Simulation summary

rhombohedral Mn3TeO6 in R-3, rhombohedral
functional: GGA-PBEsol
remark: not the ground state
unit cell volume (hexagonal axes, 60 atoms): 721.2 Å³
volume per atom: 12.02 Å³

tetragonal In4SbAs2P in P-42m, tetragonal
functional: r²SCAN
unit cell volume (8 atoms): 235.1 Å³

trigonal ZnFeS2 in P3m1, trigonal
functional: r²SCAN
unit cell volume (Z = 1): 77.96 Å³

In4AsSb3 in Fmm2
functional: r²SCAN
unit cell volume (32 atoms): 1072 Å³